Computed values

Formula, Space group, Method, Remark, net magnetic moment per f.u. [μ_B]
CoCrNiO₄, P4₁, r2SCAN+U, -, 1.00
Ni₂O₆SbY, R3, r2SCAN+U, -, 0.00
CrLiS₂, P3̄m1, r2SCAN0, not the ground state, 3.0
BaCa₁₁Se₁₀Si₄, P2₁/m, r2SCANh, -, 0.00
GeSeS, P21/c, r2SCAN+D4, -, 0.00
NaMnS2, C2/m, r2SCAN meta-GGA, -, 0.00
Ca8In2Si, Immm, r2SCAN meta-GGA, -, 1.52
Zn2MnAlO4(OH)6, P31m, r2SCAN meta-GGA, -, 0.00